Computed values

Task: estimate the PBEsol result for ordered AgAl0.5In0.5O2 in C2/m (remark: doubtful: it relaxed to a cell whose proportions differ from the given one's by over 8%).
Answer: mean electronic relative permittivity 5.825, mean linear thermal expansion coefficient at 300 K 6.543 10⁻⁶/K, mean Grüneisen parameter at 300 K 1.040, heat capacity at constant pressure at 300 K 79.40 J/(mol K), entropy at 298.15 K 91.20 J/(mol K) and long-wavelength refractive index (mean over directions) 2.413